YPtCrO5 in P212121; PET-OMat, harmonic, on a structure that the potential relaxed and DFT didn't; ratio of the lowest phonon gap's upper edge to its lower (1 if there is no gap) by a learned potential: 1.02; zero-point energy by a learned potential: 68.9 meV per atom; vibrational entropy at 298 K by a learned potential: 142.4 J/(mol K)